Calculated properties

Formula & Space group & Case & Theory & Remark & Result \\
\hline
tetragonal hafnium(IV) oxide (HfO2) & P42/nmc, #137 & negative charge carriers (e⁻) & r2SCAN+SOC & - & (PF/τ)_max (300 K) 8.0 ×10¹⁰ W/(m K² s); (PF/τ)_max (600 K) 29 ×10¹⁰ W/(m K² s); (PF/τ)_max (900 K) 56 ×10¹⁰ W/(m K² s) \\
monoclinic Bi(HSeO3)(SeO3) & Cc, #9 & mobile holes (h⁺) & HSE06+SOC & - & (PF/τ)_max (300 K) 9.6 ×10¹⁰ W/(m K² s); (PF/τ)_max (600 K) 12 ×10¹⁰ W/(m K² s); (PF/τ)_max (900 K) 13 ×10¹⁰ W/(m K² s) \\
monoclinic SrTiV2O8 & C2/m, #12 & negative charge carriers (e⁻) & r2SCAN+SOC & - & (PF/τ)_max (300 K) 7.0 ×10¹⁰ W/(m K² s); (PF/τ)_max (600 K) 14 ×10¹⁰ W/(m K² s); (PF/τ)_max (900 K) 18 ×10¹⁰ W/(m K² s) \\
AgCuIn2Te4 & I-42m & holes & r2SCAN+SOC & The undoped crystal's own electrons and holes change the coefficient by 10 μV/K or more up to 10¹⁸ per cm³ at 300 K, up to 10¹⁹ at 600 K and up to 10²⁰ at 900 K, and the second set's often at heavier doping and lower temperature too. Those values, of which some even have their sign reversed, hang on the gap, and on giving electrons and holes the same relaxation time. r2SCAN usually makes a gap too narrow. HSE06 gives these bands a gap of 0.52 eV & maximum power factor divided by relaxation time at 600 K with a Seebeck coefficient magnitude of at least 100 μV/K 15 ×10¹⁰ W/(m K² s); maximum power factor divided by relaxation time at 900 K with a Seebeck coefficient magnitude of at least 100 μV/K 32 ×10¹⁰ W/(m K² s) \\
monoclinic K(HF)(H2PO4) & P21/c, #14 & negative charge carriers (e⁻) & r2SCAN+SOC & - & (PF/τ)_max (300 K) 2.9 ×10¹⁰ W/(m K² s); (PF/τ)_max (600 K) 8.7 ×10¹⁰ W/(m K² s); (PF/τ)_max (900 K) 15 ×10¹⁰ W/(m K² s) \\
cubic perovskite rubidium magnesium trifluoride & Pm-3m, #221 & negative charge carriers (e⁻) & r2SCAN+SOC & - & (PF/τ)_max (300 K) 2.9 ×10¹⁰ W/(m K² s); (PF/τ)_max (600 K) 8.1 ×10¹⁰ W/(m K² s); (PF/τ)_max (900 K) 15 ×10¹⁰ W/(m K² s) \\
orthorhombic BaLa2In2S7 & Pbam, #55 & negative charge carriers (e⁻) & r2SCAN+SOC & - & (PF/τ)_max (600 K) 9.2 ×10¹⁰ W/(m K² s); (PF/τ)_max (900 K) 16 ×10¹⁰ W/(m K² s) \\
monoclinic Sr2Bi2O2S3 & C2/m, #12 & negative charge carriers (e⁻) & r2SCAN+SOC & - & (PF/τ)_max (300 K) 13 ×10¹⁰ W/(m K² s); (PF/τ)_max (600 K) 26 ×10¹⁰ W/(m K² s); (PF/τ)_max (900 K) 36 ×10¹⁰ W/(m K² s) \\
zircon dysprosium orthovanadate & - & mobile holes (h⁺) & hybrid DFT (HSE06) & - & (PF/τ)_max (300 K) 15 ×10¹⁰ W/(m K² s); (PF/τ)_max (600 K) 42 ×10¹⁰ W/(m K² s); (PF/τ)_max (900 K) 58 ×10¹⁰ W/(m K² s) \\
BaZn(SeO4)2 & R-3 & electrons & HSE06+SOC & - & (PF/τ)_max (300 K) 2.8 ×10¹⁰ W/(m K² s); (PF/τ)_max (600 K) 7.8 ×10¹⁰ W/(m K² s); (PF/τ)_max (900 K) 14 ×10¹⁰ W/(m K² s) \\
MgZnTe2 & P3m1 & electrons & HSE06+SOC & - & (PF/τ)_max (300 K) 1.6 ×10¹⁰ W/(m K² s); (PF/τ)_max (600 K) 5.2 ×10¹⁰ W/(m K² s); (PF/τ)_max (900 K) 18 ×10¹⁰ W/(m K² s) \\
hexagonal LiAsF6·3H2O & P63mc, #186 & negative charge carriers (e⁻) & HSE06+SOC & - & (PF/τ)_max (300 K) 3.8 ×10¹⁰ W/(m K² s); (PF/τ)_max (600 K) 9.9 ×10¹⁰ W/(m K² s); (PF/τ)_max (900 K) 15 ×10¹⁰ W/(m K² s) \\
cubic Ba4O3 & P-43m, #215 & mobile holes (h⁺) & r2SCAN+SOC & The undoped crystal's own electrons and holes change the coefficient by 10 μV/K or more up to 10¹⁸ per cm³ at 300 K, up to 10¹⁹ at 600 K and up to 10²⁰ at 900 K, and the second set's often at heavier doping and lower temperature too. Those values, of which some even have their sign reversed, hang on the gap, and on giving electrons and holes the same relaxation time. r2SCAN usually makes a gap too narrow. HSE06 gives these bands a gap of 0.46 eV & maximum power factor divided by relaxation time at room temperature with a Seebeck coefficient magnitude of at least 100 μV/K 13 ×10¹⁰ W/(m K² s) \\
Nb12WO33 & C2 & holes & r2SCAN+SOC & The holes are so heavy that they may hop rather than move in bands, which the calculation assumes & (PF/τ)_max (300 K) 4.1 ×10¹⁰ W/(m K² s); (PF/τ)_max (600 K) 7.9 ×10¹⁰ W/(m K² s); (PF/τ)_max (900 K) 11 ×10¹⁰ W/(m K² s) \\
tetragonal Ba2Lu2O5 & P4/mmm, #123 & mobile holes (h⁺) & r2SCAN+SOC & - & (PF/τ)_max (300 K) 14 ×10¹⁰ W/(m K² s); (PF/τ)_max (600 K) 34 ×10¹⁰ W/(m K² s); (PF/τ)_max (900 K) 45 ×10¹⁰ W/(m K² s) \\
rhombohedral Mg2SeS & R-3m, #166 & mobile holes (h⁺) & HSE06+SOC & - & maximum power factor divided by relaxation time at 600 K with a Seebeck coefficient magnitude of at least 100 μV/K 17 ×10¹⁰ W/(m K² s) \\
rhombohedral lithium hexafluoroniobate (LiNbF6) & R-3, #148 & mobile holes (h⁺) & HSE06+SOC & The holes are so heavy that they may hop rather than move in bands, which the calculation assumes & (PF/τ)_max (300 K) 16 ×10¹⁰ W/(m K² s); (PF/τ)_max (600 K) 16 ×10¹⁰ W/(m K² s); (PF/τ)_max (900 K) 15 ×10¹⁰ W/(m K² s) \\
tetragonal CsPb2Cl5 & - & negative charge carriers (e⁻) & r2SCAN+SOC & - & (PF/τ)_max (300 K) 6.5 ×10¹⁰ W/(m K² s); (PF/τ)_max (600 K) 15 ×10¹⁰ W/(m K² s); (PF/τ)_max (900 K) 20 ×10¹⁰ W/(m K² s) \\
tetragonal Sr4As2O & I4/mmm, #139 & mobile holes (h⁺) & r2SCAN+SOC & - & (PF/τ)_max (300 K) 8.2 ×10¹⁰ W/(m K² s); (PF/τ)_max (600 K) 19 ×10¹⁰ W/(m K² s); (PF/τ)_max (900 K) 33 ×10¹⁰ W/(m K² s) \\
monoclinic SiAsS3 & C2/m, #12 & negative charge carriers (e⁻) & HSE06+SOC & - & (PF/τ)_max (300 K) 10 ×10¹⁰ W/(m K² s); (PF/τ)_max (600 K) 23 ×10¹⁰ W/(m K² s); (PF/τ)_max (900 K) 38 ×10¹⁰ W/(m K² s) \\
monoclinic NaVO2F2 & P21, #4 & negative charge carriers (e⁻) & HSE06+SOC & - & (PF/τ)_max (300 K) 31 ×10¹⁰ W/(m K² s); (PF/τ)_max (600 K) 45 ×10¹⁰ W/(m K² s); (PF/τ)_max (900 K) 52 ×10¹⁰ W/(m K² s) \\
tetragonal Ag2HgGeTe4 & I-4, #82 & mobile holes (h⁺) & r2SCAN+SOC & The undoped crystal's own electrons and holes change the coefficient by 10 μV/K or more up to 10¹⁹ per cm³ at 300 K, up to 10¹⁹ at 600 K and up to 10²⁰ at 900 K, and the second set's often at heavier doping and lower temperature too. Those values, of which some even have their sign reversed, hang on the gap, and on giving electrons and holes the same relaxation time. r2SCAN usually makes a gap too narrow. HSE06 gives these bands a gap of 0.33 eV & (PF/τ)_max (300 K) 4.7 ×10¹⁰ W/(m K² s); (PF/τ)_max (600 K) 16 ×10¹⁰ W/(m K² s); (PF/τ)_max (900 K) 31 ×10¹⁰ W/(m K² s) \\
monoclinic K2Cu2GeS4 & P2/c, #13 & negative charge carriers (e⁻) & HSE06+SOC & - & maximum power factor divided by relaxation time at room temperature with a Seebeck coefficient magnitude of at least 100 μV/K 2.5 ×10¹⁰ W/(m K² s); maximum power factor divided by relaxation time at 600 K with a Seebeck coefficient magnitude of at least 100 μV/K 7.1 ×10¹⁰ W/(m K² s) \\
rhombohedral yttrium indate (YInO3) & R-3c, #167 & negative charge carriers (e⁻) & r2SCAN+SOC & - & (PF/τ)_max (300 K) 2.8 ×10¹⁰ W/(m K² s); (PF/τ)_max (600 K) 7.8 ×10¹⁰ W/(m K² s); (PF/τ)_max (900 K) 14 ×10¹⁰ W/(m K² s) \\